Calculated properties

| Crystal | Space group | System | Theory | Remark | Result |
|---|---|---|---|---|---|
| CuHgSeCl | Pbam | - | r²SCAN | - | isochoric specific heat at 298 K 0.253 J/(g K) |
| CoMnSeO6 | C2/c | - | r2SCAN+U | - | mean on site force constant (Co) 570 N/m; mean on site force constant (Mn) 222 N/m; mean on site force constant (Se) 588 N/m; mean on site force constant (O) 264 N/m |
| BiRu2O6 | P-31m | - | r²SCAN | - | bulk modulus 145 GPa |
| InAsO4 | C222_1 | - | LDA | - | mean electronic relative permittivity 3.408; long-wavelength refractive index (mean over directions) 1.846 |
| ordered Ta0.5Nb0.5Mo | F-43m | - | r²SCAN | - | states at the Fermi level per eV per atom of its element (Ta 5d) 0.59; states at the Fermi level per eV per atom of its element (Nb 4d) 0.63; states at the Fermi level per eV per atom of its element (Mo 4d) 0.45 |
| Sc6WO12 | R-3 | - | r²SCAN | - | band gap's slope at 300 K (by vibrations at a fixed lattice) -0.71 meV/K; band gap's zero point shift (by vibrations at a fixed lattice) -773 meV; band gap's shift at 300 K (by vibrations at a fixed lattice) -885 meV |
| BaCuSb2 | Cmcm | - | r2SCAN+rVV10 | - | elastic constant (C44) 23.8 GPa; elastic constant (C55) 18.6 GPa; elastic constant (C66) 38.4 GPa |
| ordered MgTe0.25Se0.75 | R3m | Te_{i} | r2SCAN+rVV10 with HSE06 band edges | further charges may be stable | transition level above valence band (0/-1) 2.23 eV; transition level below conduction band (0/-1) 0.23 eV |
| BiMnNbO5 | P-1 | - | r2SCAN+U | - | volume 15.3 Å³/atom |
| Nd2ONCl | P3m1 | - | r²SCAN | - | mean Bader basin volume (Nd) 18.7 Å³; mean Bader basin volume (O) 14.8 Å³; mean Bader basin volume (N) 18.1 Å³; mean Bader basin volume (Cl) 29.0 Å³ |
| LaZn2As2 | P-3m1 | - | HSEsol | - | computed band gap 0.00 eV |
| PdSe2O5 | C2/c | Er on Pd's site, in equilibrium with the phases into which the crystal would decompose | r2SCAN+rVV10 with HSE06 band edges | further charges may be stable | formation energy with Fermi level at valence band top (charge +1) 0.37 eV; formation energy with Fermi level at valence band top (charge 0) 2.26 eV |